Computed values

Compound	Space group	Functional	Result
VRuNi2	P4/mmm	HSE06	cell volume 46.37 Å³; number of formula units Z 1; volume per atom 11.59 Å³
intermetallic Fe5GaAl2	I4/mmm	PBEsol	cell volume 179.3 Å³; number of formula units Z 2
antiperovskite Ba3SnO	Pm-3m	LDA	cell volume (5 atoms) 151.3 Å³; volume per atom 30.26 Å³
manganese tin fluoride (MnSn2F6)	P2_1/c	r2SCAN+U	cell volume 335.5 Å³; number of formula units Z 2; volume per atom 18.64 Å³